compound & theory & remark & barrier height ΦBn [eV] & barrier height ΦBp [eV] \\
\hline
cubic ZnGa2O4 (110) contacted by B2 VTc (110) & r²SCAN+rVV10 with HSE06 band edges & this method failed a lab check: a barrier's change between two metals on one substrate & 1.13 & 3.29 \\